Crystal  Symmetry  Functional  Remark  Result  experiment
Sr2YCu3O6  #123  DFT-r2SCAN  -  mean electron effective mass 1.00 electron masses  -
Ca2LaPt3  #65  DFT-r2SCAN  -  elastic constant (C11) 120 GPa; elastic constant (C12) 64.4 GPa; elastic constant (C13) 56.4 GPa; elastic constant (C22) 121 GPa; elastic constant (C23) 57.9 GPa; elastic constant (C33) 120 GPa  -
Mg2PtAl3  #194  DFT-r2SCAN  -  reflectance (450 nm) 63 %; reflectance (550 nm) 64 %; reflectance (633 nm) 60 %; reflectance (650 nm) 58 %  -
SrRh2Si2  #139  DFT-r2SCAN  -  colour CIELAB (L*) 71; colour CIELAB (a*) 2; colour CIELAB (b*) 3; colour CIELAB (C*) 4  -
Ag2Au6In  C2/m  DFT-r2SCAN  -  states at the Fermi level per eV per atom of its element (Ag 4d) 0.052; states at the Fermi level per eV per atom of its element (Au 5d) 0.079; states at the Fermi level per eV per atom of its element (In 5s) 0.13; states at the Fermi level per eV per atom of its element (In 5p) 0.44  -
amorphous Sb41Se59  -  r²SCAN+rVV10  a learned potential made the glass; this method failed its lab check; its conductivities tend to be low  Allen-Feldman thermal conductivity (100 K) 0.166 W/(m K); Allen-Feldman thermal conductivity (150 K) 0.178 W/(m K); Allen-Feldman thermal conductivity (200 K) 0.184 W/(m K); Allen-Feldman thermal conductivity (250 K) 0.187 W/(m K); Allen-Feldman thermal conductivity (400 K) 0.190 W/(m K); Allen-Feldman thermal conductivity (500 K) 0.190 W/(m K)  -
LaAg3Zn2  #191  DFT-HSE06  -  calculated band gap 0.00 eV  -
Fr6SnCl8  #148  r²SCAN+rVV10  -  calculated band gap 3.90 eV  -
B1 lead telluride  -  DFT-r2SCAN  -  density 7.96 g/cm³; energy above competing phases -297 meV/atom; cohesive energy 3.05 eV/atom  density 8.16 g/cm³ (given as specific gravity), cohesive energy 465 kJ/mol (heats of formation)
Ga2Sn2Se5  Pna21  r²SCAN+rVV10  -  volume 26.6 Å³ per atom  -
MoSeTe on WSTe  -  r²SCAN+rVV10 with HSE06 band edges  -  electron barrier from the lower sheet into the upper -0.419 eV  -
Ru6Al5Si  #65  DFT-r2SCAN  -  lowest optical phonon at the zone centre (negative if imaginary) 125.6 cm⁻¹  -
Pm-3m ScAl3(110) on I41/amd ScVO4(101)  -  r²SCAN+rVV10  -  shortest distance across 1.86 Å; interface dipole 0.08 eV  -
P21/m ZrTe3(001) on Fm-3m Co2FeAl(110)  -  r²SCAN+rVV10  -  work of separation 1.71 J/m²; shortest distance across 2.47 Å; contact potential -0.0469 eV  -
Rb6At2Cl3  C2/m  r²SCAN+rVV10  -  volume 45.9 Å³ per atom  -
PtV4S8  #194  DFT-r2SCAN  -  nearest neighbours (V–S) 2.31 Å; nearest neighbours (Pt–S) 2.44 Å  -